K₃BaHTe₂ (I4mm, No. 107), element: Ba by r²SCAN, harmonic → ratio of the lowest phonon gap's upper edge to its lower (1 if there is no gap) by r2SCAN 3.77, zero-point energy by r2SCAN 33.5 meV per atom, vibrational entropy at 298 K by r2SCAN 292.6 J/(mol K), harmonic heat capacity at 298 K by r2SCAN 156.8 J/(mol K), mean frequency of Ba's vibrations by r2SCAN 70 cm⁻¹, root-mean-square displacement of Ba along one axis at 298 K by r2SCAN 0.130 Å
YPt₂Be₂C (I4/mmm, No. 139) by r²SCAN, harmonic → ratio of the lowest phonon gap's upper edge to its lower (1 if there is no gap) by r2SCAN 1.13, zero-point energy by r2SCAN 58.8 meV per atom, vibrational entropy at 298 K by r2SCAN 157.8 J/(mol K)
Li₆HgBi (R3̄m, No. 166) by r²SCAN+rVV10, harmonic → ratio of the lowest phonon gap's upper edge to its lower (1 if there is no gap) by r2SCAN 1.96, zero-point energy by r2SCAN 41.1 meV per atom, vibrational entropy at 298 K by r2SCAN 245.6 J/(mol K)
LiTaH₄ (I4₁/amd, No. 141), element: H by r²SCAN, harmonic → ratio of the lowest phonon gap's upper edge to its lower (1 if there is no gap) by r2SCAN 1.82, zero-point energy by r2SCAN 161.4 meV per atom, vibrational entropy at 298 K by r2SCAN 63.0 J/(mol K), mean frequency of H's vibrations by r2SCAN 1189 cm⁻¹, mean force constant of H by r2SCAN 90 N/m, root-mean-square displacement of H along one axis at 0 K by r2SCAN 0.1254 Å
TlScSe2 (P-3m1), element: Tl by r²SCAN+rVV10, harmonic → ratio of the lowest phonon gap's upper edge to its lower (1 if there is no gap) by r2SCAN 1, zero-point energy by r2SCAN 22.7 meV per atom, vibrational entropy at 298 K by r2SCAN 174.0 J/(mol K), mean frequency of Tl's vibrations by r2SCAN 41 cm⁻¹, mean force constant of Tl by r2SCAN 23 N/m, root-mean-square displacement of Tl along one axis at 0 K by r2SCAN 0.0473 Å
Tl₂CdSnSe₄ (I4̄2m, No. 121) by r²SCAN+rVV10, harmonic → ratio of the lowest phonon gap's upper edge to its lower (1 if there is no gap) by r2SCAN 1.13, zero-point energy by r2SCAN 19.0 meV per atom, vibrational entropy at 298 K by r2SCAN 392.0 J/(mol K)
BaO (P63/mmc) by r²SCAN, harmonic → ratio of the lowest phonon gap's upper edge to its lower (1 if there is no gap) by r2SCAN 1, zero-point energy by r2SCAN 32.6 meV per atom, vibrational entropy at 298 K by r2SCAN 69.6 J/(mol K) [measured: BaO (Fm-3m): standard entropy = 70.29 J/(mol K) (298 K)]
Ra₂LaTaO₆ (C2/m, No. 12) by r²SCAN, harmonic → ratio of the lowest phonon gap's upper edge to its lower (1 if there is no gap) by r2SCAN 1.14, zero-point energy by r2SCAN 46.6 meV per atom, vibrational entropy at 298 K by r2SCAN 300 J/(mol K), harmonic heat capacity at 298 K by r2SCAN 213 J/(mol K)
cesium hexaiodostannate(IV) double perovskite (Cs2SnI6), element: Cs by r²SCAN+rVV10, harmonic → ratio of the lowest phonon gap's upper edge to its lower (1 if there is no gap) by r2SCAN 1.16, zero-point energy by r2SCAN 12.9 meV per atom, vibrational entropy at 298 K by r2SCAN 511.2 J/(mol K), harmonic heat capacity at 298 K by r2SCAN 221.4 J/(mol K), mean frequency of Cs's vibrations by r2SCAN 43 cm⁻¹, root-mean-square displacement of Cs along one axis at 298 K by r2SCAN 0.197 Å
diarsenic trioxide (As2O3) (Fdd2, No. 43) by r²SCAN+rVV10, harmonic → ratio of the lowest phonon gap's upper edge to its lower (1 if there is no gap) by r2SCAN 1.56, zero-point energy by r2SCAN 66.5 meV per atom, vibrational entropy at 298 K by r2SCAN 119.5 J/(mol K), harmonic heat capacity at 298 K by r2SCAN 94.0 J/(mol K) [measured: As2O3 (arsenolite, Fd-3m): standard entropy = 25.6 cal/(mol K) (298.15 K); As2O3 (phase not stated): heat capacity = 95.65 J/(mol K)]
ferroelectric lithium tantalate (LiTaO3) by r²SCAN, harmonic → ratio of the lowest phonon gap's upper edge to its lower (1 if there is no gap) by r2SCAN 1.05, zero-point energy by r2SCAN 69.5 meV per atom, vibrational entropy at 298 K by r2SCAN 90.0 J/(mol K) [measured: standard entropy = 90 J/(mol K) (hexagonal, 298 K)]
ScPdSn (P6̄2c, No. 190), element: Sn by r²SCAN, harmonic → ratio of the lowest phonon gap's upper edge to its lower (1 if there is no gap) by r2SCAN 1, zero-point energy by r2SCAN 26.5 meV per atom, vibrational entropy at 298 K by r2SCAN 110.7 J/(mol K), mean frequency of Sn's vibrations by r2SCAN 127 cm⁻¹, mean force constant of Sn by r2SCAN 130 N/m, root-mean-square displacement of Sn along one axis at 0 K by r2SCAN 0.037 Å
CrCuB (Cmcm, No. 63) by r²SCAN, harmonic → ratio of the lowest phonon gap's upper edge to its lower (1 if there is no gap) by r2SCAN 1.43, zero-point energy by r2SCAN 65.9 meV per atom, vibrational entropy at 298 K by r2SCAN 58.2 J/(mol K)
CaRhH₃ (Pm3̄m, No. 221), element: Rh by r²SCAN, harmonic → ratio of the lowest phonon gap's upper edge to its lower (1 if there is no gap) by r2SCAN 2.51, zero-point energy by r2SCAN 117.1 meV per atom, vibrational entropy at 298 K by r2SCAN 72.5 J/(mol K), mean frequency of Rh's vibrations by r2SCAN 149 cm⁻¹, mean force constant of Rh by r2SCAN 178 N/m, root-mean-square displacement of Rh along one axis at 0 K by r2SCAN 0.0356 Å
cesium metaperiodate (CsIO4) (I4₁/a, No. 88) by r²SCAN, harmonic → ratio of the lowest phonon gap's upper edge to its lower (1 if there is no gap) by r2SCAN 2.02, zero-point energy by r2SCAN 56.8 meV per atom, vibrational entropy at 298 K by r2SCAN 194.4 J/(mol K) [measured: CsIO4 (Pnma): standard entropy = 184 J/(mol K) (298 K)]
rubidium tetrafluoroborate (RbBF4) (R3m, No. 160) by r²SCAN, harmonic → ratio of the lowest phonon gap's upper edge to its lower (1 if there is no gap) by r2SCAN 2.33, zero-point energy by r2SCAN 71.5 meV per atom, vibrational entropy at 298 K by r2SCAN 181.2 J/(mol K), harmonic heat capacity at 298 K by r2SCAN 108.6 J/(mol K)
calcium chloride (CaCl2) (I4₁/amd, No. 141) by r²SCAN, harmonic → ratio of the lowest phonon gap's upper edge to its lower (1 if there is no gap) by r2SCAN 1, zero-point energy by r2SCAN 28.8 meV per atom, vibrational entropy at 298 K by r2SCAN 111.6 J/(mol K), harmonic heat capacity at 298 K by r2SCAN 70.8 J/(mol K) [measured: CaCl2 (Pnnm): standard entropy = 105 J/(mol K) (298 K), heat capacity = 72.9 J/(mol K) (single crystal, 298 K)]